Computed values

Compound & Space group & Theory & Remark & Result \\
\hline
In4BP2Sb3 & #160 & HSE06 & - & volume of the conventional unit cell (hexagonal axes, 30 atoms) 830.7 Å³ \\
CdSnCl4 & #12 & rev-vdW-DF2 & - & volume of the unit cell (12 atoms) 325.6 Å³ \\
hafnium(IV) silicate & #141 & PBE & - & cell volume (24 atoms) 267.2 Å³; volume per atom 11.13 Å³ \\
Ca3BPO3 & #194 & SevenNet-0 (machine-learned potential) & - & cell volume V 267.9 Å³; number of atoms in the cell 16 \\
pyrochlore neodymium zirconium oxide & - & BEEF-vdW & - & conventional cell volume 1258 Å³; number of formula units Z 8 \\
titanium(IV) oxide & #12 & PBEsol & - & cell volume V (Z = 6) 208.5 Å³ \\
GaAl6As7 & R3m & PET-OMat-S (machine-learned potential) & - & volume of the conventional unit cell (hexagonal axes) 990.5 Å³; number of formula units Z 3 \\
Sc2InN3 & P-3m1 & LDA & - & conventional cell volume (6 atoms) 68.47 Å³ \\
ZnTe & F-43m & r2SCAN & - & unit cell volume (Z = 4) 228.5 Å³ \\
cubic mercury(II) telluride & #216 & PET-OMAD-S (machine-learned potential) & - & unit cell volume 277.3 Å³; number of atoms in the cell 8 \\
Hf2C & #164 & r2SCAN & - & conventional cell volume 49.38 Å³; number of atoms in the cell 3 \\
yttrium orthoniobate & #13 & LDA & - & volume of the unit cell 140.9 Å³; number of atoms in the cell 12; volume per atom 11.74 Å³ \\
MnBr2 & P42/mnm & vdW-DF-C09 & not the ground state & cell volume V (Z = 2) 152.7 Å³; volume per atom 25.45 Å³ \\
RhIn2 & #140 & PBEsol & - & unit cell volume (12 atoms) 234.0 Å³ \\
ScTaAg8 & #83 & r²SCAN+SOC & - & conventional cell volume (10 atoms) 173.6 Å³; volume per atom 17.36 Å³ \\
Ga7PAs6 & #160 & GFN1-xTB (tight binding) & - & unit cell volume (hexagonal axes) 999.1 Å³; number of atoms in the cell 42; volume per atom 23.79 Å³ \\